Calculations on CuPt-ordered In$_2$PAs with MACE-MPA-0 (machine-learned potential) yield a unit cell volume (hexagonal axes) of 337.1 Å³ and a number of formula units Z of 3.

With PBEsol+D3, we obtain for AgCuS (copper silver sulfide) (Cmcm, no. 63) (remark: doubtful: it relaxed to a cell whose proportions differ from the given one's by over 8%) a unit cell volume of 199.3 Å³ and a number of atoms in the cell of 12.

Calculations on Sn$_3$AgIn$_4$Au$_2$ (Amm2, no. 38) with DFT (PBEsol) yield a conventional cell volume (Z = 2) of 455.1 Å³ and a volume per atom of 22.76 Å³.

With CHGNet 0.3.0 (machine-learned potential), we obtain for Hg$_2$TeS (P4/mmm, no. 123) (remark: doubtful: it relaxed to a cell whose proportions differ from the given one's by over 8%) a volume of the conventional unit cell of 108.5 Å³ and a number of formula units Z of 1.

Calculations on Ga$_5$SbSe$_2$Te$_7$ (P3m1, no. 156) with rVV10 yield a unit cell volume (15 atoms) of 418.3 Å³.

Calculations on Ni$_2$AuPtSi$_2$ (P3m1, no. 156) with DFT (LDA) yield a unit-cell volume of 80.75 Å³ and a number of atoms in the cell of 6.

With DFT (r2SCAN), we obtain for Tc$_2$MoZr (P4/mmm, no. 123) a unit cell volume (Z = 1) of 65.08 Å³.

Calculations on SiC (carborundum) (R$\bar{3}$m, no. 166) with DFT (LDA) yield a unit cell volume (hexagonal axes) of 256.8 Å³ and a number of atoms in the cell of 24.

With r2SCAN+SOC, we obtain for InMgCa (P4/nmm, no. 129) a volume of the conventional unit cell of 167.2 Å³ and a number of formula units Z of 2.

Calculations on ordered Cd$_{0.2}$Hg$_{0.4}$Zn$_{0.4}$Te (R3m, no. 160) with DFT (PBEsol) yield a cell volume V (hexagonal axes, 30 atoms) of 951.7 Å³.

Calculations on HfZnCu$_2$S$_4$ (I$\bar{4}$2m, no. 121) with DFT (r2SCAN) yield a unit cell volume (16 atoms) of 315.4 Å³ and a volume per atom of 19.72 Å³.

With DFT (PBE), we obtain for V$_2$Pb$_3$O$_7$ (I4/mmm, no. 139) a volume of the unit cell of 315.9 Å³ and a number of formula units Z of 2.

With HSE06+D3, we obtain for CdHg$_2$Se$_2$S (Cmc2$_1$, no. 36) a cell volume V (24 atoms) of 645.6 Å³.

With r2SCAN+rVV10, we obtain for OsCsCl$_6$ (R$\bar{3}$, no. 148) a unit cell volume (hexagonal axes, 24 atoms) of 653.5 Å³.

Calculations on B$_2$AsBi (P$\bar{4}$m2, no. 115) with PET-OMat-S (machine-learned potential) yield a unit cell volume of 69.20 Å³ and a number of formula units Z of 1.

With DFT (r2SCAN), we obtain for Ti$_3$ScLi$_4$O$_8$ (P$\bar{4}$m2, no. 115) a cell volume V (Z = 1) of 145.0 Å³ and a volume per atom of 9.060 Å³.

With DFT (LDA), we obtain for NaK$_5$Se$_3$ (P$\bar{6}$2m, no. 189) a conventional cell volume of 298.8 Å³, a number of formula units Z of 1 and a volume per atom of 33.20 Å³.

With DFT (r2SCAN), we obtain for Ti$_3$HfO$_8$ (Immm, no. 71) a conventional cell volume of 262.5 Å³ and a number of formula units Z of 2.

With Stillinger-Weber (force field), we obtain for Hg4Zn3Se2Te5 (R3m) a cell volume V (hexagonal axes, 42 atoms) of 1243 Å³ and a volume per atom of 29.59 Å³.

Calculations on Al$_2$Bi$_5$LaO$_{12}$ (Cm, no. 8) with DFT (r2SCAN) yield a volume of the conventional unit cell (Z = 2) of 602.8 Å³.

Calculations on In2Al5GaB2P10 (Cm) with DFT (PBEsol) yield a unit cell volume of 783.5 Å³ and a number of atoms in the cell of 40.

Calculations on ordered CdBeS$_{0.5}$Te$_{1.5}$ (P3m1, no. 156) with hybrid DFT (HSE06) yield a cell volume (8 atoms) of 210.7 Å³ and a volume per atom of 26.34 Å³.

With hybrid DFT (HSE06), we obtain for Mg$_3$B$_2$N$_4$ (Ccce, no. 68) a cell volume V of 1053 Å³, a number of atoms in the cell of 72 and a volume per atom of 14.63 Å³.

With PET-OMat-S (machine-learned potential), we obtain for MgPt (P4/mmm) a unit-cell volume (Z = 1) of 31.74 Å³.

With DFT (r2SCAN), we obtain for Ca$_3$C$_4$N$_2$ (P1, no. 1) a volume of the conventional unit cell (9 atoms) of 128.6 Å³.

Calculations on La2PtSe (R-3m) with DFT (PBEsol) yield a cell volume V (hexagonal axes) of 328.8 Å³, a number of formula units Z of 3 and a volume per atom of 27.40 Å³.

With r2SCAN+U, we obtain for Ni$_2$SrBa$_6$O$_9$ (I4mm, no. 107) a unit cell volume of 653.8 Å³ and a number of formula units Z of 2.

Calculations on In$_3$CuNiPdY$_3$ (P$\bar{6}$, no. 174) with hybrid DFT (HSE06) yield a conventional cell volume of 188.9 Å³ and a number of formula units Z of 1.

With HSE06+D3(BJ), we obtain for TiSe$_2$ (titanium(IV) selenide) (R$\bar{3}$m, no. 166) a cell volume (hexagonal axes) of 199.8 Å³ and a number of formula units Z of 3.

Calculations on GeRuO$_3$ (R$\bar{3}$, no. 148) with DFT (r2SCAN) yield a unit cell volume (hexagonal axes, 30 atoms) of 308.1 Å³ and a volume per atom of 10.27 Å³.

With DFT (r2SCAN), we obtain for TaAlMg$_2$N$_4$ (P2/c, no. 13) a cell volume (16 atoms) of 158.1 Å³.

Calculations on AlIrCuTi (F$\bar{4}$3m, no. 216) with PET-OMAD-S (machine-learned potential) yield a cell volume (16 atoms) of 219.8 Å³.